Calculated properties

Formula, Symmetry, Method, Conventional cell volume (Z = 2) [Å³], Volume per atom [Å³]
Hf₃NbO₈, Amm2, CHGNet 0.3.0 (machine-learned potential), 269.8, 11.24